DFT results

formula & symmetry & method & anisotropic Eliashberg T$_c$ (r2SCAN) [K] \\
\hline
AgPrAs$_2$ & #62 & anisotropic Eliashberg theory in r²SCAN & 0.1 \\
SnAlSr & #156 & anisotropic Eliashberg theory in r²SCAN & 2.1 \\
Tc$_2$PaY$_2$ & #15 & anisotropic Eliashberg theory in r²SCAN & 1.2 \\